{"formula": "GaN", "case": "+2.25% [11̄00]/[112̄0] shear strain", "xc": "GFN1-xTB (tight binding)", "lowest optical phonon frequency at Γ (imaginary shown as negative) [cm-1]": 96.91}
{"formula": "Ir₃CuAl₄", "sg": "P4/mmm", "case": "at the lattice parameters of Co₃CuAl₄", "xc": "PBEsol", "lowest optical phonon frequency at Γ (imaginary shown as negative) [cm-1]": 93.60}
{"formula": "Nb₃Si₄C₇", "sg": "R3m", "xc": "SevenNet-0 (machine-learned potential)", "lowest optical phonon frequency at Γ (imaginary shown as negative) [cm-1]": 49.22}
{"formula": "Ag₂HgGeS₄", "sg": "I4̄2m", "case": "-3% equibiaxial strain in (001), other strain components zero", "xc": "HSE06", "lowest optical phonon frequency at Γ (imaginary shown as negative) [cm-1]": 20.61}
{"formula": "Cd₂Be₃S₅", "sg": "I4̄m2", "xc": "MACE-MPA-0 (machine-learned potential)", "lowest optical phonon frequency at Γ (imaginary shown as negative) [cm-1]": 47.20}
{"formula": "SrPdCuZn", "sg": "R3m", "xc": "MACE-MPA-0 (machine-learned potential)", "lowest optical phonon frequency at Γ (imaginary shown as negative) [cm-1]": 65.53}
{"formula": "Na₂LiPSe₄", "sg": "I4̄", "xc": "LDA", "lowest optical phonon frequency at Γ (imaginary shown as negative) [cm-1]": -25.69}
{"formula": "AlB7N8", "sg": "P3m1", "case": "-0.5% biaxial strain in the (0001) plane", "xc": "r2SCAN", "lowest optical phonon frequency at Γ (imaginary shown as negative) [cm-1]": 134.7, "average lattice thermal conductivity at 300 K [W m-1 K-1]": 270.2, "basal-plane (⊥ c) lattice thermal conductivity at T = 300 K [W m-1 K-1]": 344.6, "c-axis lattice thermal conductivity at 300 K [W m-1 K-1]": 121.2, "mean phonon thermal conductivity κph at 300 K, excluding phonon-isotope scattering [W m-1 K-1]": 365.1}